Simulation summary

According to DFT (r2SCAN), RhSbZr (space group No. 216) has a ΔE<sub>f</sub> of -1.14 eV/atom.
At the DFT (r2SCAN) level, Li<sub>5</sub>SSb (space group No. 123) shows an energy spacing of the two uppermost valence bands of 1.36 eV.
According to r2SCAN + spin-orbit coupling, Nb2Ru3Sn2 (space group R3m) has a valence-band spin-splitting energy of 16 meV, a valence-band linear Rashba/Dresselhaus spin-splitting coefficient of 0.24 eV Å and a spin splitting of the conduction band of 0.00 meV.
According to r2SCAN+rVV10, Pnma SnSe(100) on F-43m GaAs(111)A, fit 2 has a work of separation W<sub>sep</sub> of 0.514 J m-2, a shortest interatomic distance across the interface of 2.62 Å and an interface dipole barrier of 0.0491 eV.
According to DFT (r2SCAN), AgCd2GaPo4 (space group Pmn21) has a density of 7.09 g/cm3, an E<sub>compound</sub> − E<sub>competing</sub> phases of 22 meV per atom, an atomization energy per atom of 2.31 eV/atom and a DOS at the Fermi level of 0.00 per eV per atom.
According to r2SCAN+rVV10 shifted to the HSE06 gap, Br<sub>6</sub>Cs<sub>5</sub>Na (space group No. 12) has a refractive index n (λ → ∞) of 1.64, an electronic dielectric constant of 2.68, an index of refraction at 589 nm of 1.66, a birefringence in the long-wavelength limit of 0.001, a birefringence Δn at 589 nm of 0.001 and an Abbe number of 37.
At the DFT (r2SCAN) level, LaRhSr<sub>2</sub> (space group No. 160) shows an electron count per formula unit in the interstitial region of 0.05.
According to TASK, Be2Si2P3Sb (space group C2) has a conduction-band effective mass of 0.28 m_0.
At the DFT (r2SCAN) level, CaY2Pd (space group Cmcm) shows a relative change in magnetic moment per unit volumetric strain, (dM/M)/(dV/V) of 0.39 and a B of 38.7 GPa.
According to DFT (r2SCAN), Ag<sub>2</sub>Cu<sub>4</sub>Nb<sub>3</sub> (space group No. 139) has a ΔE<sub>f</sub> of 0.07 eV/atom.
According to DFT (PBEsol), Co<sub>4</sub>Fe<sub>3</sub>In (space group No. 229) has a highest magnetic moment on any atom of 2.83 μ_B, a magnetization of 1.74 T, a magnitude of the spin polarization at the Fermi level of 28 % and a magnetic energy difference ΔE = E<sub>other</sub> − E<sub>FM</sub> (lowest-energy other order) of 99 meV per magnetic atom.
At the GW (G0W0 from r2SCAN) level, Sr2HoNbO6 (space group P21/c) (remark: 4f levels left out) shows a theoretical min. direct gap of 5.47 eV, a quasi-particle pole strength at the valence band top of 0.76 and a CBM quasiparticle weight Z of 0.80.
At the DFT (r2SCAN) level, CoLa<sub>4</sub>Zn (space group No. 216) shows a La–Co nearest-neighbor distance of 2.82 Å, a first-neighbor distance r(Zn–Zn) of 2.87 Å and a La–Zn nearest-neighbor distance of 3.46 Å.
According to DFT (r2SCAN), Al<sub>2</sub>Ca<sub>3</sub>Si<sub>3</sub> (space group No. 63) has a shear modulus of 34.4 GPa, a Young's modulus E of 84.1 GPa, a lateral contraction ratio ν of 0.22, a density of 2.36 g/cm3, a B of 49.5 GPa and an elastic anisotropy (universal index) of 0.35.
At the OFR2 level, Al<sub>2</sub>Ga<sub>2</sub>LuTi<sub>2</sub> (space group No. 44) shows a theoretical VBM–CBM gap of 0.00 eV.
At the OFR2 level, Si<sub>2</sub>Th<sub>3</sub> (space group No. 127) shows a ΔE<sub>f</sub> of -0.65 eV/atom. When it is measured, the formation enthalpy is -279.6 kJ/mol, or -0.5796 eV/atom (298 K).
At the r2SCAN+rVV10 with HSE06 band edges level, Fm-3m LiI(111) deposited on Cmc2<sub>1</sub> Ag<sub>5</sub>SbS<sub>4</sub>(110) shows a VBM of the film relative to the substrate of -0.79 eV and a CBM of the film relative to the substrate of 2.69 eV.
At the DFT (r2SCAN) level, Ag<sub>2</sub>MgPd<sub>3</sub> (space group No. 65) shows an interband contribution to ε<sub>2</sub> at 0.5 eV of 21, an interband contribution to ε<sub>2</sub> at 0.75 eV of 25, an interband contribution to ε<sub>2</sub> at 1 eV of 26, an interband contribution to ε<sub>2</sub> at 1.25 eV of 24, an interband contribution to ε<sub>2</sub> at 1.5 eV of 22 and an interband contribution to ε<sub>2</sub> at 2 eV of 16.
According to r2SCAN+rVV10 with HSE06 band edges, Co at the In position in BiInS<sub>3</sub> (space group No. 11) has a number of unpaired electrons per defect of charge +3 of 1, a number of unpaired electrons per defect of charge +2 of 0.00, a number of unpaired electrons per defect of charge 0 of 0.00, a number of unpaired electrons per defect of charge -1 of 3 and a number of unpaired electrons per defect of charge -2 of 2.
According to DFT (r2SCAN), In<sub>3</sub>S<sub>6</sub>Y (space group No. 11) has a ΔE<sub>f</sub> of -1.15 eV/atom.
At the r2SCAN+U level, CrCu<sub>3</sub>F<sub>12</sub>Tl<sub>2</sub> (space group No. 12) shows a Tl 6s PDOS per atom integrated over occupied states of 1.9, a band center ε_6s − E<sub>VBM</sub> of occupied Tl states of -2.33 eV, a Tl 6p PDOS per atom integrated over occupied states of 0.3, a band center ε_6p − E<sub>VBM</sub> of occupied Tl states of -3.03 eV, a Cu 3d PDOS per atom integrated over occupied states of 9.1 and a band center ε_3d − E<sub>VBM</sub> of occupied Cu states of -2.79 eV.
At the r2SCAN-L level, FeCuN (space group P4/nmm) (at 12 GPa) shows an electronic density of states near the Fermi level (within about 0.2 eV) of 0.801 states/eV per atom, a spin polarization around the Fermi energy of -56.02 % and a highest spin magnetic moment among all atomic sites of 1.808 μ_B.
According to r2SCAN+rVV10 with HSE06 band edges, Sb on Se's site in Ba2TeSe2 (space group I4/mmm) (remark: further charges may be stable) has a (1+/3+) defect level above the top of the valence band of 0.24 eV, a (1+/3+) defect level below the bottom of the conduction band of 1.73 eV, a (0/1+) defect level above the top of the valence band of 0.56 eV, a (0/1+) defect level below the bottom of the conduction band of 1.41 eV, a (1-/0) defect level above the top of the valence band of 0.93 eV and a (1-/0) defect level below the bottom of the conduction band of 1.04 eV.
At the RS-DDH level, In3BiSb2S6 (space group Cm) shows a theoretical VBM–CBM gap of 0.89 eV.